CaAuAl (#62)
functional: PBEsol + SOC
bulk resistivity at room temperature: 26.0 micro-ohm cm